AcNp3O12Tl4 [Im-3m, no. 229] by r2SCAN meta-GGA => atomic volume 17 Å3/atom
Pd3Si5Ta [Imm2, no. 44] by DFT-LDA (remark: doubtful: it includes the strain energy of another functional's geometry) => formation enthalpy -0.2 eV/atom
AsHf3N [Cmcm, no. 63] by r2SCAN meta-GGA => mean Bader effective charge QB of Hf 1.30 e, mean Bader effective charge QB of As -1.91 e, mean Bader effective charge QB of N -1.98 e
CsHgSe2Zn [Cmme, no. 67] by HSE06 hybrid DFT => calculated E_gap 0.0 eV
B5N2P2As [I-4m2], at 2.5 GPa by B3PW91 => calculated E_gap 1.6 eV
Nb2Co2Ni [Immm] by r2SCAN meta-GGA => plasma frequency ωp 3.16 eV, RMS Fermi velocity 2.67 ×10⁵ m/s, ρλ 14.5 ×10⁻¹⁶ Ω m², minimum plasma frequency 2.73 eV, highest plasma frequency ωp in any direction 3.76 eV, product of bulk resistivity and mean free path (ρ0λ) along the optimal axis 10.7 ×10⁻¹⁶ Ω m²
P21/c La2SiO5(010) on top of P42/mnm SnO2(100) by r2SCAN+rVV10 => W_sep 0.75 J m-2, shortest interfacial contact distance 2.06 Å, interface dipole potential -1.02 eV
AlBaMg2Pd [P4/mmm, no. 123] by r2SCAN meta-GGA => Fermi-level DOS projected onto Ba 5d orbitals (per eV per Ba atom) 0.46, Fermi-level DOS projected onto Pd 4d orbitals (per eV per Pd atom) 0.12, Fermi-level DOS projected onto Al 3p orbitals (per eV per Al atom) 0.40
Cu4La2MgSi3 [P-4m2, no. 115] by r2SCAN meta-GGA => formation enthalpy -0.5 eV/atom
CrS2Sb [R-3m, no. 166] by r2SCAN meta-GGA => bulk modulus 77 GPa
CdCo4Mg6Si4Zn [Cm, no. 8] by SevenNet-l3i5 (machine-learned potential) => lowest zone-centre optic mode frequency (negative when imaginary) 75.05 cm^-1
amorphous Al51Si49 oxide by r2SCAN+rVV10 (remark: a learned potential made the glass) => harmonic specific heat at 500 K 0.992 J g⁻¹ K⁻¹, harmonic specific heat at 600 K 1.05 J g⁻¹ K⁻¹
wollastonite (monocalcium silicate) [P-1, no. 2], missing silicon atom (v_Si), 2i site at (0.23, 0.55, 0.32) by r2SCAN with HSE06 band edges (remark: further charges may be stable) => zero-phonon transition energy for hole capture by the q = -2 defect 3.45 eV, E_rel (h⁺ capture at q = -2) 1.43 eV, ⟨ħω⟩ (h⁺ capture, initial q = -2) 61 meV, lower limit on the Huang–Rhys factor for hole capture by a center of charge -2 23.5, classical hole capture barrier (q = -2) 0.72 eV, emission peak energy for radiative hole capture in charge state -2 2.02 eV
BiSbTe3 [R3m, no. 160] by rev-vdW-DF2 => total magnetic moment per atom 0.0 Bohr magnetons per atom
GeNi5 [C2/m, no. 12] by r2SCAN meta-GGA => DOS at EF 0.90 per eV per atom
AsRuTe [P21/c, no. 14], missing ruthenium atom (v_Ru), Δμ at the growth limit of lowest defect ΔHf by r2SCAN with HSE06 band edges (remark: further charges may be stable) => defect formation energy at mid-gap 2.06 eV
Ni2PtZr [P4/mmm, no. 123] by r2SCAN meta-GGA => electric field gradient (EFG) Vzz at zirconium nuclei 2.72 ×10²¹ V/m², asymmetry parameter η of the Zr EFG tensor 0.00, unsigned quadrupole coupling constant (QCC) of Zr 11.6 MHz, highest ν_NQR(Zr) 3.48 MHz, electric field gradient (EFG) Vzz at nickel nuclei 2.86 ×10²¹ V/m², asymmetry parameter η of the Ni EFG tensor 0.98
Ir2MgY2 [C2/c, no. 15] by r2SCAN meta-GGA => mean Bader effective charge QB of Y 1.64 e, mean Bader effective charge QB of Mg 1.43 e, mean Bader effective charge QB of Ir -2.36 e
tetrataenite (FeNi) by r2SCAN meta-GGA => percentage change in lattice constant a for a volume change of 1% 0.37, relative change in cell parameter c (%) for a relative volume change of 1% 0.26
Bi3S2SbTe4 [R3m, no. 160] by rev-vdW-DF2 => orientationally averaged effective hole mass (harmonic average) 0.240 m_0
amorphous Al90Ti10 oxide by r2SCAN with HSE06's shift (remark: a learned potential made the glass) => calculated Tauc band gap 4.364 eV, n at 633 nm 1.761
Ba5O10Ru2 [P63/mmc, no. 194] by r2SCAN meta-GGA (remark: not an altermagnet) => current spin polarization along the optimal direction 0.00 %, largest altermagnetic splitting between spin-up and spin-down bands 0.00 eV, avg. altermagnetic splitting ΔE_avg 0.000 eV
Ga2Ru3W [P4/mmm, no. 123] by r2SCAN meta-GGA => number of electrons in occupied 5d states per W atom 4.6, mean energy of the filled tungsten 5d states measured from the Fermi level -3.82 eV, number of electrons in occupied 4d states per Ru atom 7.4, mean energy of the filled ruthenium 4d states measured from the Fermi level -2.82 eV, number of electrons in occupied 4s states per Ga atom 1.0, mean energy of the filled gallium 4s states measured from the Fermi level -7.77 eV
RhV [Pm-3m, no. 221] by MS2 => total magnetic moment per atom 0.9 Bohr magnetons per atom
inverse spinel dizinc stannate [Imma, no. 74] by r2SCAN + SOC => Seebeck coefficient at zero doping and 900 K with 1/τ(E) ∝ DOS(E) -840 μV/K
Al6CuRu [Fm-3m, no. 225] by HSE03 (remark: without LO-TO splitting) => highest Γ-point phonon frequency 376 cm^-1
La4PSb3 [Cmmm] by SevenNet-l3i5 (machine-learned potential) => bulk modulus 57 GPa
Ca3Al3Sn2NbO14 [P321] by GGA-PBEsol => calculated E_gap 3.0 eV
Hf2NW [Immm, no. 71] by GGA-PBEsol => atomic volume 16 Å3/atom
AgBaMg [P-62m, no. 189] by r2SCAN meta-GGA => reflectivity (450 nm) 50 %, reflectivity (550 nm) 63 %, reflectivity (633 nm) 67 %, reflectivity (650 nm) 67 %
Fm-3m NaBr(110) on top of I-42d ZnSnAs2(110), fit 2 by r2SCAN+rVV10 => W_sep 0.604 J m-2, shortest interfacial contact distance 2.82 Å, interface dipole potential -0.956 eV
Mg3Ti3In2 [Pm] by r2SCAN meta-GGA => DOS at EF 0.46 per eV per atom